{"compound": "YSc₂Ga₂N₅", "space_group": "#139", "system": "same cell size and shape as YSc₂In₂N₅", "method": "DFT (r2SCAN)", "average nearest-neighbour interatomic distance [Å]": 2.182, "average Ga-site bond length (6 nearest neighbors) [Å]": 2.325}
{"compound": "CuAuAgIn", "space_group": "#119", "system": "same cell size and shape as PdAuAgIn", "method": "DFT (r2SCAN)", "average nearest-neighbour interatomic distance [Å]": 2.874, "average Cu-site bond length (12 nearest neighbors) [Å]": 2.912}
{"compound": "scandium tantalate", "space_group": "#31", "system": "(100) face, film thickness 7.8 Å", "method": "hybrid DFT (HSE06)", "average nearest-neighbour interatomic distance [Å]": 1.878, "slab thickness d between the centres of the outermost atoms [Å]": 6.296, "smallest interatomic separation [Å]": 1.825}
{"compound": "V₄AuSiC₂", "space_group": "#187", "system": "(11-20) face, film thickness 4.4 Å", "method": "DFT (r2SCAN)", "average nearest-neighbour interatomic distance [Å]": 2.086, "slab thickness d between the centres of the outermost atoms [Å]": 3.540, "smallest interatomic separation [Å]": 1.918}
{"compound": "Sc5Ag4In", "space_group": "P4/mmm", "system": "(110) surface, 9.6 Å film", "method": "DFT (r2SCAN)", "average nearest-neighbour interatomic distance [Å]": 2.871, "slab thickness d between the centres of the outermost atoms [Å]": 7.701, "smallest interatomic separation [Å]": 2.788}
{"compound": "Co₂Cu₅", "space_group": "#12", "system": "(100) face, film thickness 8.2 Å", "method": "DFT (r2SCAN)", "average nearest-neighbour interatomic distance [Å]": 2.437, "slab thickness d between the centres of the outermost atoms [Å]": 7.527, "smallest interatomic separation [Å]": 2.359}
{"compound": "Co2Si3", "space_group": "P-3m1", "system": "on the lattice of Co2Al3", "method": "DFT (r2SCAN)", "average nearest-neighbour interatomic distance [Å]": 2.379, "average distance from the Si site to its first coordination shell [Å]": 2.592}
{"compound": "Hf8Rh2AgAu", "space_group": "I4/mmm", "system": "-3% biaxial strain in the (110) plane, other dimensions held", "method": "DFT (r2SCAN)", "average nearest-neighbour interatomic distance [Å]": 2.841, "min. Ag–1NN distance [Å]": 2.911, "maximum distance from Ag to its first-shell neighbors [Å]": 3.234}
{"compound": "HfAuCu₄", "space_group": "#216", "system": "+2% (001) biaxial strain, out-of-plane dimension fixed", "method": "DFT (r2SCAN)", "average nearest-neighbour interatomic distance [Å]": 2.592, "min. Au–1NN distance [Å]": 2.863, "maximum distance from Au to its first-shell neighbors [Å]": 3.023}
{"compound": "TiV5W6", "space_group": "Immm", "system": "(001) surface, 6.5 Å film", "method": "DFT (r2SCAN)", "average nearest-neighbour interatomic distance [Å]": 2.633, "slab thickness d between the centres of the outermost atoms [Å]": 4.363, "smallest interatomic separation [Å]": 2.607}
{"compound": "Ba₂Pt₃Zn₆", "space_group": "#189", "system": "(10-10) face, film thickness 13.5 Å", "method": "DFT (r2SCAN)", "average nearest-neighbour interatomic distance [Å]": 2.654, "slab thickness d between the centres of the outermost atoms [Å]": 11.60, "smallest interatomic separation [Å]": 2.468}
{"compound": "wurtzite copper hydride", "system": "+2.4% (0001) biaxial strain, out-of-plane dimension fixed", "method": "DFT (PBEsol)", "average nearest-neighbour interatomic distance [Å]": 1.737, "min. Cu–1NN distance [Å]": 1.737, "maximum distance from Cu to its first-shell neighbors [Å]": 1.749}
{"compound": "MoIr₂Co", "space_group": "#139", "system": "(100) face, film thickness 3.8 Å", "method": "DFT (r2SCAN)", "average nearest-neighbour interatomic distance [Å]": 2.562, "slab thickness d between the centres of the outermost atoms [Å]": 1.821, "smallest interatomic separation [Å]": 2.561}
{"compound": "K₂TeBr₄I₂", "space_group": "#87", "system": "same cell size and shape as Rb₂TeBr₄I₂", "method": "DFT (r2SCAN)", "average nearest-neighbour interatomic distance [Å]": 2.957, "average K-site bond length (8 nearest neighbors) [Å]": 3.711}
{"compound": "GaAlN₂", "space_group": "#166", "system": "under +4.5% shear between [0001] and [1-100]", "method": "DFT (r2SCAN)", "average nearest-neighbour interatomic distance [Å]": 2.015, "min. Ga–1NN distance [Å]": 2.039, "maximum distance from Ga to its first-shell neighbors [Å]": 2.127}
{"compound": "Ti3Pd5", "space_group": "P4/mmm", "system": "+2.4% uniaxial strain along [100], other dimensions held", "method": "DFT (r2SCAN)", "average nearest-neighbour interatomic distance [Å]": 2.680, "min. Pd–1NN distance [Å]": 2.630, "maximum distance from Pd to its first-shell neighbors [Å]": 3.353}
{"compound": "Na₂YBiSe₄", "space_group": "#10", "system": "same cell size and shape as Na₂AcBiSe₄", "method": "hybrid DFT (HSE06)", "average nearest-neighbour interatomic distance [Å]": 3.000, "average Y-site bond length (6 nearest neighbors) [Å]": 2.936}
{"compound": "TiV₂Mn", "space_group": "#71", "system": "(100) face, film thickness 8.8 Å", "method": "DFT (PBEsol)", "average nearest-neighbour interatomic distance [Å]": 2.449, "slab thickness d between the centres of the outermost atoms [Å]": 7.342, "smallest interatomic separation [Å]": 2.378}
{"compound": "PbSn₂Cd₂Te₅", "space_group": "#107", "system": "same cell size and shape as PbSn₂Zn₂Te₅", "method": "DFT (r2SCAN)", "average nearest-neighbour interatomic distance [Å]": 2.959, "average Cd-site bond length (6 nearest neighbors) [Å]": 3.060}
{"compound": "Ca₇Bi₃O₂", "space_group": "#139", "system": "+2.4% (001) biaxial strain, out-of-plane dimension fixed", "method": "DFT (r2SCAN)", "average nearest-neighbour interatomic distance [Å]": 2.736, "min. Bi–1NN distance [Å]": 3.289, "maximum distance from Bi to its first-shell neighbors [Å]": 3.494}
{"compound": "Pt₃Cd₂", "space_group": "#164", "method": "DFT (r2SCAN)", "remark": "doubtful: two programs disagree under PBEsol", "average nearest-neighbour interatomic distance [Å]": 2.819, "unit-cell edge length c [Å]": 11.46}
{"compound": "InAl₂GaAsBi₃", "space_group": "#6", "system": "same cell size and shape as InAl₂GaAsSb₃", "method": "DFT (r2SCAN)", "average nearest-neighbour interatomic distance [Å]": 2.580, "average Bi-site bond length (4 nearest neighbors) [Å]": 2.706}
{"compound": "platinum tetrafluoride", "space_group": "#109", "system": "+1.5% strain along [110], no Poisson relaxation", "method": "DFT (PBEsol)", "average nearest-neighbour interatomic distance [Å]": 1.909}
{"compound": "Ca₂Pd₂Au₃", "space_group": "#12", "system": "(001) face, film thickness 6.4 Å", "method": "DFT (r2SCAN)", "average nearest-neighbour interatomic distance [Å]": 2.749, "slab thickness d between the centres of the outermost atoms [Å]": 5.671, "smallest interatomic separation [Å]": 2.712}
{"compound": "Ge₇Si", "space_group": "#115", "system": "-2.4% (001) biaxial strain, out-of-plane dimension fixed", "method": "DFT (r2SCAN)", "average nearest-neighbour interatomic distance [Å]": 2.398, "min. Si–1NN distance [Å]": 2.377, "maximum distance from Si to its first-shell neighbors [Å]": 2.377}
{"compound": "TaMoFe₄", "space_group": "#164", "system": "+2.4% (0001) biaxial strain, out-of-plane dimension fixed", "method": "DFT (PBEsol)", "remark": "doubtful", "average nearest-neighbour interatomic distance [Å]": 2.474, "min. Mo–1NN distance [Å]": 2.710, "maximum distance from Mo to its first-shell neighbors [Å]": 2.888}
{"compound": "iridium oxide", "space_group": "#136", "system": "under +1.12% shear between [100] and [001]", "method": "DFT (r2SCAN)", "average nearest-neighbour interatomic distance [Å]": 1.958, "min. Ir–1NN distance [Å]": 1.958, "maximum distance from Ir to its first-shell neighbors [Å]": 1.996}
{"compound": "Ni₂SeS₃", "space_group": "#164", "system": "2D sheet, number of layers: 2", "method": "r²SCAN+D3(BJ)", "average nearest-neighbour interatomic distance [Å]": 2.262, "thickness excluding van der Waals radii [Å]": 7.593, "mean layer spacing [Å]": 4.843}
{"compound": "TiPtSe₄", "space_group": "#12", "system": "2D sheet, layer count 1", "method": "HSE06+D3", "average nearest-neighbour interatomic distance [Å]": 2.464, "thickness excluding van der Waals radii [Å]": 3.307, "a [Å]": 3.591, "length of lattice vector b [Å]": 5.965}
{"compound": "Nb₅Te₄", "space_group": "#87", "system": "under +3.38% shear between [001] and [100]", "method": "DFT (r2SCAN)", "average nearest-neighbour interatomic distance [Å]": 2.806, "min. Te–1NN distance [Å]": 2.790, "maximum distance from Te to its first-shell neighbors [Å]": 3.019}
{"compound": "Ba₂NiHg", "space_group": "#160", "system": "same cell size and shape as Ba₂NiZn", "method": "DFT (r2SCAN)", "average nearest-neighbour interatomic distance [Å]": 2.956, "average Hg-site bond length (3 nearest neighbors) [Å]": 2.541}
{"compound": "CaAg₂SiSe₄", "space_group": "#23", "system": "(100) face, film thickness 3.5 Å", "method": "DFT (r2SCAN)", "average nearest-neighbour interatomic distance [Å]": 2.470, "slab thickness d between the centres of the outermost atoms [Å]": 2.321, "smallest interatomic separation [Å]": 2.330}